First-principles data

r2SCAN+rVV10 run on C13H13NO2S (P21) finished: electron effective mass = 5.70 m_e
DFT-r2SCAN run on SrSc2(SeO3)4 (P-1) finished: electron effective mass = 3.20 m_e
r2SCAN+rVV10 run on Nb2S9 (P-1) finished: electron effective mass = 2.00 m_e
r2SCAN+rVV10 run on AgAuF5 (C2/c) finished: electron effective mass = 2.50 m_e
DFT-r2SCAN run on 2H-tungsten(IV) selenide (P63/mmc), shear strain of +1.12% between the [11-20] and [1-100] directions (remark: doubtful) finished: electron effective mass = 0.51 m_e
DFT-PBEsol run on KAlPH (P63mc) finished: electron effective mass = 0.42 m_e
DFT-r2SCAN run on Y3TaSe7 (Cmcm) (remark: doubtful) finished: electron effective mass = 0.50 m_e
r2SCAN+rVV10 run on RbK2AlAs2 (Ibam) finished: electron effective mass = 0.20 m_e
DFT-r2SCAN run on Ba2ErBiO6 (C2/m) finished: electron effective mass = 0.46 m_e
DFT-PBEsol run on MgZnGe4O10 (C2) finished: electron effective mass = 0.28 m_e
DFT-r2SCAN run on K4PuO5 (P-1) finished: electron effective mass = 36.00 m_e
DFT-HSE06 run on In2AlPAs2 (P3m1), external pressure of 3 GPa finished: electron effective mass = 0.10 m_e
DFT-HSE06 run on RbKCu2C4 (Pmmm), superlattice, 2/2 stacking finished: electron effective mass = 0.46 m_e
DFT-r2SCAN run on PtSnO4 (Cmmm) finished: electron effective mass = 0.30 m_e
DFT-r2SCAN run on dibismuth trisulfate (C2/c) finished: electron effective mass = 1.20 m_e
DFT-r2SCAN run on Ca2InRhO6 (P21/c) finished: electron effective mass = 5.00 m_e
r2SCAN+rVV10 run on TlCl2 (I41/a) finished: electron effective mass = 1.30 m_e
DFT-r2SCAN run on Li2MnRhO6 (C2) finished: electron effective mass = 8.40 m_e
DFT-r2SCAN run on BaPt(SO4)2 (C2/m) finished: electron effective mass = 2.40 m_e
r2SCAN+U run on Sr4Fe3MoO12 (Im-3m) finished: electron effective mass = 0.53 m_e
DFT-r2SCAN run on BaSrNi2O6 (P-6m2) finished: electron effective mass = 1.48 m_e
DFT-r2SCAN run on Sr2BiAmO6 (P21/c) finished: electron effective mass = 2.90 m_e
SCAN+rVV10 run on Al5As3Se3 (Pmm2), external pressure of 1.5 GPa (remark: doubtful) finished: electron effective mass = 0.33 m_e
DFT-r2SCAN run on Cu4Mo3WO14 (P1) (remark: doubtful) finished: electron effective mass = 4.82 m_e